Task: estimate the r2SCAN result for SrMg2ZnSi (I4mm).
Answer: E_hull 13 meV per atom, cohesive energy of the solid 2.59 eV/atom, total density of states (TDOS) at E_F 0.30 per eV per atom, bare Sommerfeld coefficient 3.55 mJ/(mol K²) and theoretical density 3.30 g/cm3

Q: What does r2SCAN+rVV10 give for 1T-Nb2CS2?
A: The E_hull is 36 meV per atom, the cohesive energy of the solid is 6.53 eV/atom, the total density of states (TDOS) at E_F is 0.29 per eV per atom, the bare Sommerfeld coefficient is 3.40 mJ/(mol K²) and the theoretical density is 5.41 g/cm3.